Formula	Space group	System	Theory	Remark	Result
K3PdH5	#127	mobile electrons	r²SCAN + spin-orbit coupling	-	highest power factor over relaxation time (300 K) 8.4 ×10¹⁰ W/(m K² s); highest power factor over relaxation time (600 K) 21 ×10¹⁰ W/(m K² s); highest power factor over relaxation time (900 K) 28 ×10¹⁰ W/(m K² s)
SrTcCl6	R-3	-	r²SCAN+rVV10	-	distance to the next valence band of its spin 0.03 eV
Tl6IBr5	C2/m	-	r²SCAN+rVV10	-	mean Bader basin volume (Tl) 33.0 Å³; mean Bader basin volume (I) 48.9 Å³; mean Bader basin volume (Br) 39.0 Å³
Am2Pd3AuSi4	P-4m2	-	r2SCAN meta-GGA	-	states at the Fermi level per eV per atom of its element (Am 6d) 0.54; states at the Fermi level per eV per atom of its element (Am 5f) 1.05; states at the Fermi level per eV per atom of its element (Pd 4d) 0.32; states at the Fermi level per eV per atom of its element (Au 5d) 0.13; states at the Fermi level per eV per atom of its element (Si 3p) 0.36
BaCr(PO4)2	#12	-	r²SCAN+U	-	calculated least direct gap 0.34 eV
Sr3Ga3Si	C2/m	-	r2SCAN meta-GGA	-	resistivity times mean free path along worst axis 133 ×10⁻¹⁶ Ω m²
AgNi2VS4	#111	+2% (001) biaxial strain, out-of-plane dimension fixed	DFT-LDA	doubtful: the smearing may have much effect on the result	density of states within about 0.2 eV of the Fermi level 1.156 states/eV per atom; largest spin moment on one atom 0.000 μB
C10H4Cl4O2	I41/a	-	r²SCAN+rVV10	-	formation energy 0.06 eV/atom
RbMgAuS2	Cmme	-	r²SCAN+rVV10	-	field gradient Vzz (Rb) 1.87 ×10²¹ V/m²; field gradient's asymmetry (Rb) 0.15; quadrupole coupling size (Rb) 6.04 MHz; highest NQR line (Rb) 3.03 MHz; field gradient Vzz (Mg) 1.49 ×10²¹ V/m²; field gradient's asymmetry (Mg) 0.03
Sc12Co5Sn	#71	-	r2SCAN meta-GGA	-	Curie Weiss temperature 172 K
SrPd2Al	P63/mmc	-	r2SCAN meta-GGA	-	wavelength (dip in reflectance) 440 nm; reflectance (dip in reflectance) 38 %
BaSr2Ag6	#191	Zn incorporated on the Ag sublattice, 1 of 18 replaced	r2SCAN meta-GGA	-	lattice constant a 8.274 Å; lattice constant c 4.188 Å; mean distance from the doped site to its 3 nearest neighbours 2.635 Å; change in volume per atom -0.472 %